Computed values

Crystal  Symmetry  Functional  Result
K$_{3}$OCl  R$\bar{3}$, rhombohedral  DFT (r2SCAN)  cell volume (hexagonal axes, 30 atoms) 879.9 Å³; volume per atom 29.33 Å³
Cs3OI  Pm-3m  DFT-PBEsol  unit cell volume 196.0 Å³; number of formula units Z 1
GaSr$_{4}$NaAs$_{2}$Te$_{3}$  Cccm, orthorhombic  r2SCAN+rVV10  unit cell volume (88 atoms) 2783 Å³; volume per atom 31.63 Å³
PtCs$_{2}$TeO$_{6}$  P$\bar{3}$m1, trigonal  revTPSS  cell volume (Z = 1) 198.1 Å³
Pt$_{4}$Tc  I4/m, tetragonal  DFT (r2SCAN)  volume of the conventional unit cell (Z = 2) 149.9 Å³
WNbCSn  P$\bar{6}$m2, hexagonal  MS-B86bl  unit cell volume 121.8 Å³; number of formula units Z 2
VHf$_{3}$O$_{8}$  Amm2, orthorhombic  MACE-MPA-0 (machine-learned potential)  volume of the conventional unit cell 263.1 Å³; number of atoms in the cell 24
Zr6Hg6C5  P-6m2  DFT (r2SCAN)  unit cell volume (34 atoms) 601.1 Å³
Sn$_{2}$CuPd  Pnnm, orthorhombic  DFT-PBEsol  unit cell volume (Z = 2) 152.0 Å³
NiAgP  F$\bar{4}$3m, cubic  DFT (r2SCAN)  volume of the conventional unit cell 179.7 Å³; number of atoms in the cell 12
Mn$_{2}$Y$_{3}$Li$_{2}$Te$_{8}$  R$\bar{3}$m, rhombohedral  DFT-PBE  unit-cell volume (hexagonal axes) 1460 Å³; number of atoms in the cell 45
Sr2CuO2Br  R-3m  hybrid DFT (HSE06)  unit cell volume (hexagonal axes) 402.9 Å³; number of atoms in the cell 18; volume per atom 22.38 Å³
CeTlFr$_{2}$F$_{6}$  Fm$\bar{3}$m, cubic  r2SCAN+U  unit-cell volume (40 atoms) 974.4 Å³; volume per atom 24.36 Å³
CrErC$_{4}$  Pbam, orthorhombic  DFT-PBE  volume of the conventional unit cell 248.2 Å³; number of formula units Z 4
NiSi  P63/mmc  DFT-PBE  unit-cell volume 51.42 Å³; number of formula units Z 2
NbRhPt3  Cmcm  PET-OMat-S (machine-learned potential)  unit cell volume 312.1 Å³; number of atoms in the cell 20